{"compound": "Ac2NiCoO6", "space_group": "R-3", "method": "r2SCAN+U", "net moment [μB/atom]": 0.30}
{"compound": "Sc2Mn4Al3C3", "space_group": "C2/c", "method": "r2SCAN", "net moment [μB/atom]": 0.12}
{"compound": "Be7S4Se10Zn7", "space_group": "Cc, monoclinic", "method": "r2SCAN", "net moment [μB/atom]": 0.00}
{"compound": "Cu2LiS4Sb", "space_group": "I-42m, tetragonal", "method": "HSE06", "net moment [μB/atom]": 0.00}
{"compound": "HfMg2S4", "space_group": "Cmmm, orthorhombic", "method": "r2SCAN+rVV10", "net moment [μB/atom]": 0.00}
{"compound": "Cl4ReTl", "space_group": "P-1, triclinic", "method": "r2SCAN+rVV10", "net moment [μB/atom]": 0.00}
{"compound": "CuH4O6P2", "space_group": "P21/c, monoclinic", "method": "r2SCAN", "net moment [μB/atom]": 0.00}
{"compound": "CsBeVS3", "space_group": "P21/m", "method": "HSE06", "remark": "the magnetic order is undecided", "net moment [μB/atom]": 0.33}
{"compound": "CdCsInS3", "space_group": "Cmcm, orthorhombic", "method": "vdW-DF3-opt2", "net moment [μB/atom]": 0.00}
{"compound": "AlCoNi6", "space_group": "P4/mmm, tetragonal", "method": "r2SCAN", "net moment [μB/atom]": 0.66}
{"compound": "Ir2V2Y", "space_group": "I4/mmm, tetragonal", "method": "r2SCAN", "net moment [μB/atom]": 0.00}
{"compound": "CoF4Rb2", "space_group": "I4/mmm, tetragonal", "method": "HSE06", "net moment [μB/atom]": 0.43}
{"compound": "Ga3MnV12", "space_group": "Pmmm, orthorhombic", "method": "r2SCAN", "net moment [μB/atom]": 0.21}
{"compound": "Pd3ScY6", "space_group": "Cmc21, orthorhombic", "method": "r2SCAN", "net moment [μB/atom]": 0.03}
{"compound": "Rb2MnO4", "space_group": "Pnma", "method": "r2SCAN+U", "remark": "the magnetic order is undecided", "net moment [μB/atom]": 0.14}
{"compound": "BaO12Pd6", "space_group": "C2/m, monoclinic", "method": "r2SCAN", "net moment [μB/atom]": 0.11}
{"compound": "Co3Ge2", "space_group": "R-3m, rhombohedral", "method": "r2SCAN", "net moment [μB/atom]": 0.00}
{"compound": "MnO5Ti2", "space_group": "Cmcm, orthorhombic", "method": "r2SCAN+U", "net moment [μB/atom]": 0.00}
{"compound": "Cu6Te3S", "space_group": "R3c", "method": "r2SCANh", "net moment [μB/atom]": 0.00}
{"compound": "MoSi3Zr4", "space_group": "I4/mcm, tetragonal", "method": "PBEsol", "net moment [μB/atom]": 0.00}
{"compound": "Ce2Ir7", "space_group": "R-3m", "method": "r2SCAN", "net moment [μB/atom]": 0.03}
{"compound": "VPt2S6", "space_group": "P-3m1", "system": "at 8 GPa", "method": "HSE12s", "net moment [μB/atom]": 0.12}
{"compound": "BiCs2Rb", "space_group": "P63/mmc, hexagonal", "method": "r2SCAN+rVV10", "net moment [μB/atom]": 0.00}
{"compound": "CaHMnP", "space_group": "P63mc, hexagonal", "method": "r2SCAN", "remark": "not the ground state; doubtful: it relaxed to a cell whose proportions differ from the given one's by over 8%", "net moment [μB/atom]": 1.25}
{"compound": "half-Heusler TiRhSb", "space_group": "F-43m", "method": "r2SCAN", "net moment [μB/atom]": 0.00}
{"compound": "Cu2F9FeK3", "space_group": "P-3m1, trigonal", "method": "r2SCAN+U", "net moment [μB/atom]": 0.20}
{"compound": "CrNbO6Sr2", "space_group": "C2/m, monoclinic", "method": "r2SCAN+U", "net moment [μB/atom]": 0.00}
{"compound": "Al3Ca2Sn", "space_group": "R-3m, rhombohedral", "method": "r2SCAN", "net moment [μB/atom]": 0.00}
{"compound": "KC4H4O5N2SF·H2O", "space_group": "P-1, triclinic", "method": "HSE06+D3", "net moment [μB/atom]": 0.00}
{"compound": "O9Sr3TaTi2", "space_group": "P-3c1, trigonal", "method": "r2SCAN", "remark": "the magnetic order is undecided", "net moment [μB/atom]": 0.00}
{"compound": "Fe3GaLi4O8", "space_group": "R-3m, rhombohedral", "method": "r2SCAN+U", "net moment [μB/atom]": 0.00}
{"compound": "CoSbSc", "space_group": "P-62m, hexagonal", "method": "r2SCAN", "net moment [μB/atom]": 0.00}